Calculated properties

Task: estimate the r2SCAN + spin-orbit coupling result for triclinic AlKBr6 (P1, No. 1).
Answer: spin-orbit split-off energy 0.23 eV, valence-band spin-splitting energy 76 meV, linear-in-k valence-band spin-splitting parameter 0.31 eV Å and spin-orbit-induced spin splitting in the conduction band 4 meV